Simulation summary

indium tin bismuth antimonide In2Sn2BiSb (No. 6) by HSE06 (remark: doubtful: it includes the strain energy of another functional's geometry) -> enthalpy of mixing ΔH_mix from the P3m1 end members InSnSb and InSnBi 2.348 meV per atom